Computed values

NbWMo3 (I4mm) by PET-OMat-S (machine-learned potential) → volume of the unit cell 163.3 Å³, number of formula units Z 2
tetragonal BeBi4Si2Zn (I-4) by PBEsol → volume of the conventional unit cell 454.9 Å³, number of formula units Z 2, volume per atom 28.43 Å³
orthorhombic AuIn2Sb (Amm2) by PET-OMat-S (machine-learned potential) (remark: doubtful: it relaxed to a cell whose proportions differ from the given one's by over 8%) → conventional cell volume (Z = 2) 229.0 Å³
tetragonal AlCaGaSe4 (I-4) by r²SCAN+rVV10 → unit cell volume (14 atoms) 360.2 Å³
monoclinic C15H12BrNO (P2_1) by r²SCAN+rVV10 → conventional cell volume (60 atoms) 601.8 Å³
antiferrodistortive strontium titanium trioxide by PBEsol → unit cell volume 236.5 Å³, number of atoms in the cell 20, volume per atom 11.83 Å³
monoclinic CuGeSc2 (P2_1/m) by r2SCAN → volume of the conventional unit cell (8 atoms) 147.4 Å³
ZrVSb (I4/mmm) by r²SCAN+SOC → cell volume (Z = 4) 234.0 Å³
SnTiF6 (Fm-3m) by PBEsol → unit cell volume 614.3 Å³, number of atoms in the cell 32
trigonal CoF6GaRb (P-31c) by r2SCAN → cell volume V (18 atoms) 292.5 Å³, volume per atom 16.25 Å³
orthorhombic CoFePt2 (Imm2) by r²SCAN+rVV10 → unit cell volume 215.8 Å³, number of atoms in the cell 16, volume per atom 13.49 Å³
monoclinic GaGeMgN3 (Cc) by HSE06 → cell volume V 278.4 Å³, number of formula units Z 4
rhombohedral AlN4ScY2 (R-3m) by PET-OMat-S (machine-learned potential) → conventional cell volume (hexagonal axes) 296.0 Å³, number of formula units Z 3
CeMgNi2As2 (P-3m1) by r2SCAN → cell volume V 101.0 Å³, number of formula units Z 1
CsBrF6 (R-3) by PBEsol → unit cell volume (hexagonal axes, 24 atoms) 438.6 Å³
rhombohedral Ge3Te4 (R-3m) by r²SCAN+rVV10 → unit cell volume (hexagonal axes, Z = 3) 575.5 Å³
tetragonal Cr2Ta5V (I4/mmm) by PBEsol → cell volume V (Z = 2) 247.6 Å³
cubic potassium metaniobate (KNbO3) (Pm-3m) by PET-MAD-S 1.6+D3(BJ) (machine-learned potential) → unit cell volume 63.49 Å³, number of atoms in the cell 5
TlBi (P21/m) by r2SCAN → unit-cell volume 260.7 Å³, number of formula units Z 4, volume per atom 32.59 Å³
K2Co4AsTe3 (Amm2) by r2SCAN → unit cell volume (20 atoms) 482.0 Å³, volume per atom 24.10 Å³
AgHg2GaS4 (I-42m) by r²SCAN+rVV10 → unit cell volume (Z = 2) 373.6 Å³
alabandite (manganous sulfide) by HSE06 → cell volume (Z = 4) 141.1 Å³
CuPt-ordered AsIn2Sb by PET-OMAD-S (machine-learned potential) → cell volume V (hexagonal axes) 376.7 Å³, number of formula units Z 3, volume per atom 31.39 Å³
trigonal Hf2N3Y (P-3m1) by HSE06 → unit cell volume 74.17 Å³, number of formula units Z 1